{"formula": "Pmc21 AlGaN2(100) [wurtzite (11-20)]/Fm-3m CaF2(110), lattice match 2", "xc": "r2SCAN+rVV10 with HSE06 band edges", "valence band lineup (film measured from the substrate) [eV]": 4.74, "conduction band lineup (film measured from the substrate) [eV]": -0.361}
{"formula": "R-3m RbDyS2(0001)/Cmcm BaPdS2(010)", "xc": "r2SCAN+rVV10 with HSE06 band edges", "remark": "4f levels left out", "valence band lineup (film measured from the substrate) [eV]": 0.46, "conduction band lineup (film measured from the substrate) [eV]": 2.40}
{"formula": "F-43m BeS(110)/Pnnm RuAs2(010)", "xc": "r2SCAN+rVV10 with HSE06 band edges", "valence band lineup (film measured from the substrate) [eV]": -1.32, "conduction band lineup (film measured from the substrate) [eV]": 1.76}
{"formula": "P21/c HfO2(11-1)/Fm-3m BaSe(100)", "xc": "r2SCAN+rVV10 with HSE06 band edges", "valence band lineup (film measured from the substrate) [eV]": -2.43, "conduction band lineup (film measured from the substrate) [eV]": 0.569}
{"formula": "F-43m BeTe(110)/I-42d CuAlSe2(110)", "xc": "r2SCAN+rVV10 with HSE06 band edges", "valence band lineup (film measured from the substrate) [eV]": 0.57}
{"formula": "Ia-3 Gd2O3(110)/Fm-3m MgO(100)", "xc": "r2SCAN+rVV10 with HSE06 band edges", "remark": "4f levels left out", "valence band lineup (film measured from the substrate) [eV]": 0.10, "conduction band lineup (film measured from the substrate) [eV]": -1.20}
{"formula": "Fdd2 Au2O3(100)/P63/mmc MoSe2(0001)", "xc": "r2SCAN+rVV10 with HSE06 band edges", "valence band lineup (film measured from the substrate) [eV]": -1.16, "conduction band lineup (film measured from the substrate) [eV]": -0.0599}
{"formula": "Immm LiC(101)/P63/mmc BN(0001)", "xc": "r2SCAN+rVV10 with HSE06 band edges", "valence band lineup (film measured from the substrate) [eV]": 0.203, "conduction band lineup (film measured from the substrate) [eV]": -0.671}
{"formula": "I-42d CdSiAs2(110) on I-42d ZnSnP2(110)", "xc": "r2SCAN+rVV10", "remark": "not checked against measurements", "valence band lineup (film measured from the substrate) [eV]": 0.09, "conduction band lineup (film measured from the substrate) [eV]": -0.09}
{"formula": "P4/mmm K2PtCl4(100)/F-43m GaAs(111)B", "xc": "r2SCAN+rVV10 with HSE06 band edges", "valence band lineup (film measured from the substrate) [eV]": -1.78, "conduction band lineup (film measured from the substrate) [eV]": -0.0115}
{"formula": "F-43m AlSb(100)/P4/nmm BaHCl(001)", "xc": "r2SCAN+rVV10 with HSE06 band edges", "valence band lineup (film measured from the substrate) [eV]": 2.46, "conduction band lineup (film measured from the substrate) [eV]": -0.42}
{"formula": "P-4m2 AlGaAs2(100) [zincblende (110)] on R-3m RbLaO2(10-14), fit 2", "xc": "r2SCAN+rVV10 with HSE06 band edges", "valence band lineup (film measured from the substrate) [eV]": 1.29, "conduction band lineup (film measured from the substrate) [eV]": -1.71}
{"formula": "Cccm SrGa2Te4(010)/R-3m Ba2NF(0001)", "xc": "r2SCAN+rVV10 with HSE06 band edges", "valence band lineup (film measured from the substrate) [eV]": -0.495, "conduction band lineup (film measured from the substrate) [eV]": -1.49}
{"formula": "Pm-3m K3OI(100)/Pnma BaCO3(101)", "xc": "r2SCAN+rVV10 with HSE06 band edges", "valence band lineup (film measured from the substrate) [eV]": 2.32, "conduction band lineup (film measured from the substrate) [eV]": -1.59}
{"formula": "Cmc21 Si2N2O(110)/P4/mmm Ca3BN3(110)", "xc": "r2SCAN+rVV10 with HSE06 band edges", "valence band lineup (film measured from the substrate) [eV]": -2.75, "conduction band lineup (film measured from the substrate) [eV]": 2.61}
{"formula": "F-43m BP(110)/Imma Zn2SnO4(100) [spinel (110)]", "xc": "r2SCAN+rVV10 with HSE06 band edges", "valence band lineup (film measured from the substrate) [eV]": 1.86, "conduction band lineup (film measured from the substrate) [eV]": 1.00}